First-principles data

[r2SCAN+rVV10] Ta2O5 (C2/m): isochoric heat capacity (50 K) = 21.7 J/(mol K), isochoric heat capacity (100 K) = 59.5 J/(mol K), isochoric heat capacity (200 K) = 107.8 J/(mol K), isochoric heat capacity (298 K) = 132.3 J/(mol K), isochoric heat capacity (600 K) = 160.3 J/(mol K), isochoric heat capacity (1000 K) = 168.7 J/(mol K) [experimental value: Ta2O5 (phase not stated): heat capacity 135.1 J/(mol K) (298 K)]
[r2SCAN+U] CaNiPd3O8 (R-3m): isochoric heat capacity (50 K) = 27 J/(mol K), isochoric heat capacity (100 K) = 78 J/(mol K), isochoric heat capacity (200 K) = 178 J/(mol K), isochoric heat capacity (298 K) = 238 J/(mol K), isochoric heat capacity (600 K) = 299 J/(mol K), isochoric heat capacity (1000 K) = 315 J/(mol K)